Simulation summary

Compound  Symmetry  Theory  Result
EuBiW2O9  Pnma  DFT (LDA)  unit cell volume 701.5 Å³; number of atoms in the cell 52
Ti2CrMoAl12  P4/mmm  MACE-MPA-0 (machine-learned potential)  cell volume V (16 atoms) 239.8 Å³; volume per atom 14.99 Å³
TmCuO3  Pnma  r2SCAN+U+rVV10  volume of the unit cell 207.0 Å³; number of formula units Z 4; volume per atom 10.35 Å³
SrAu2GeS4  I222  DFT (LDA)  conventional cell volume (Z = 2) 355.1 Å³
Ca4BiS2Cl  I4/mmm  WC  cell volume 413.0 Å³; number of formula units Z 2
Pb2ZrTiO6  Fm-3m  DFT-PBEsol  volume of the conventional unit cell 522.8 Å³; number of atoms in the cell 40
SiP2S6  R3  DFT-PBE  cell volume (hexagonal axes) 661.5 Å³; number of formula units Z 3
Sr2YF8  P-1  DFT-r2SCAN  volume of the conventional unit cell 302.1 Å³; number of atoms in the cell 22
Ag3AuSe2  R32  DFT-HSE06  unit cell volume (hexagonal axes, Z = 3) 406.8 Å³; volume per atom 22.60 Å³
CsRb3InHf2ZrSbO12  P1  DFT-PBEsol  unit cell volume (Z = 1) 358.7 Å³
In4NP2Sb  Pm  DFT-PBEsol  cell volume 196.6 Å³; number of atoms in the cell 8; volume per atom 24.57 Å³
PbCa3S4  Cmmm  DFT-HSE06  conventional cell volume 386.7 Å³; number of formula units Z 2; volume per atom 24.17 Å³
CdMg3S3Se  Amm2  DFT-r2SCAN  cell volume (16 atoms) 385.8 Å³
Sc8Sn2SeS5  Immm  HISS  conventional cell volume 633.5 Å³; number of formula units Z 2
cubic antiperovskite Ca3GeO  Pm-3m  DFT (LDA)  volume of the unit cell 97.62 Å³; number of atoms in the cell 5; volume per atom 19.52 Å³
Hf4CoCu  C2/m  MACE-MPA-0 (machine-learned potential)  cell volume 219.4 Å³; number of formula units Z 2